{"formula": "monoclinic Li(NH3)2Cl", "sg": "C2/c", "xc": "r2SCAN+rVV10", "unit-cell volume [Å³]": 414.4, "number of atoms in the cell": 40}
{"formula": "orthorhombic Co8ZnInAl6", "sg": "Fmmm", "xc": "MACE-MPA-0 (machine-learned potential)", "unit-cell volume [Å³]": 774.6, "number of atoms in the cell": 64}
{"formula": "trigonal PbGe11", "sg": "P3m1", "xc": "r2SCAN", "unit-cell volume (12 atoms) [Å³]": 290.5}
{"formula": "BaLaAg10", "sg": "Pmmm", "xc": "r2SCAN", "unit-cell volume [Å³]": 263.5, "number of atoms in the cell": 12}
{"formula": "CuGa2Si2N5", "sg": "C2", "xc": "r2SCAN", "unit-cell volume [Å³]": 207.0, "number of formula units Z": 2}
{"formula": "W2Ta", "sg": "P-3m1", "xc": "PBE", "unit-cell volume (Z = 1) [Å³]": 50.02, "volume per atom [Å³]": 16.67}
{"formula": "orthorhombic Sc2Ir3Si4", "sg": "Cmce", "xc": "PBEsol", "unit-cell volume [Å³]": 539.3, "number of formula units Z": 4}
{"formula": "tetragonal tungsten triselenide (WSe3)", "sg": "P4/nmm", "xc": "PET-MAD-S 1.6 (machine-learned potential)", "unit-cell volume (8 atoms) [Å³]": 258.2, "volume per atom [Å³]": 32.27}